First-principles data

monoclinic Cs3KAs2O5 in Cm, no. 8 by hybrid DFT (HSE06) -> calculated band gap 3.8 eV